Calculated properties

α-UNa$_{2}$O$_{4}$; HSE06 hybrid DFT; calculated minimum direct band gap: 3.87 eV
SrAgAlF$_{6}$ (strontium silver aluminum fluoride) (space group P-31c); HSE06 hybrid DFT; electronic dielectric constant: 2.09; refraction index: 1.45; birefringence Δn: 0.033; R (below E$_{g}$): 0.033; high-frequency polarizability α$_{∞}$: 8.38 Å³ per formula unit
ReSrO$_{4}$Cl (space group C2/m); r2SCAN meta-GGA; energy above the ground-state hull: 40 meV atom⁻¹; atomisation energy per atom: 5.44 eV atom⁻¹; mass density: 4.28 g cm⁻³; heat of formation with spin-orbit effects included: -2.292 eV atom⁻¹
VWZn (space group P3m1); r2SCAN meta-GGA; unit-cell parameter a: 4.404 Å; lattice parameter c: 2.568 Å; mass density: 11.56 g cm⁻³; average nearest-neighbor distance: 2.568 Å; smallest first-neighbour distance of zinc: 2.568 Å; longest Zn–X distance (X = first-shell neighbor): 3.088 Å
NiIn$_{2}$ intermetallic (space group Fddd), (010) slab, 9.4 Å film; r2SCAN meta-GGA; density of states within about 0.2 eV of the Fermi energy: 0.449 states/eV per atom
La$_{4}$Hf$_{3}$O$_{12}$ (lanthanum hafnium oxide) (space group R-3), temperature: 300; HSE06 hybrid DFT; lattice contribution to the thermal conductivity at 300 K, maximum over all directions (Boltzmann transport, HSE06): 2.91 W/m-K; directionally averaged lattice thermal conductivity κ$_{L}$ of the isotopically pure crystal at 300 K from the HSE06 phonon BTE: 2.64 W/m-K; HSE06-BTE ratio of four-phonon to total scattering for heat-conducting modes at T = 300 K: 18.6 %; phonon mean free path at 50% cumulative lattice thermal conductivity at 300 K (BTE, HSE06): 18.2 nm; lattice thermal conductivity along the a axis at 300 K from the Boltzmann transport equation with HSE06: 2.91 W/m-K; lattice thermal conductivity along the b axis at 300 K from the Boltzmann transport equation with HSE06: 2.91 W/m-K
ScSi$_{2}$TaO$_{8}$ (space group I-4m2); r2SCAN meta-GGA; electron effective mass m*: 1.88 m_0
CsHgGaTe$_{3}$ (cesium mercury gallium telluride) (space group C2/c), temperature: 300; r2SCAN+rVV10; κ$_{L}$ along the highest-κ direction at 300 K (r2SCAN, BTE): 0.36 W/m-K; average LTC at 300 K excluding isotope scattering, from r2SCAN Boltzmann transport calculations: 0.30 W/m-K; Γ$_{4ph}$/Γ$_{total}$ of heat-carrying phonons at 300 K (r2SCAN, BTE): 24.2 %; r2SCAN BTE mean free path Λ$_{50}$ at 50% thermal conductivity accumulation at 300 K: 5.5 nm; lattice thermal conductivity along the a axis at 300 K from the Boltzmann transport equation with r2SCAN: 0.36 W/m-K; κ$_{lat}$,b (300 K, BTE, r2SCAN): 0.36 W/m-K